r²SCAN+rVV10 shifted to the HSE06 gap gives Sb2TeS2 (C2/m, No. 12) a n at 589 nm along the indicatrix axis 56° from the crystallographic c axis of 3.40, a n(589 nm) at 25° from the a axis of 4.65 and an index of refraction along b at a wavelength of 589 nm of 4.94.
r²SCAN+rVV10 gives the (01-15) surface of Sb2TeSe2 (R-3m) (ending in Se over Sb2Te, from the bulk band edges) a surface electron affinity (EA) of 4.19 eV.
r²SCAN with HSE06's shift gives amorphous As29Se55Te16 (remark: a learned potential made the glass; this method failed a lab check: Tauc gap, between like materials) a computed band gap energy by the Tauc method of 1.263 eV.
r²SCAN with HSE06 band edges gives barium lanthanum zinc sulfide (BaLa2ZnS5) (I4/mcm, No. 140) a p-type doping limit above the VBM of 0.37 eV and an n-type doping limit (E_CBM − EF) of -0.05 eV.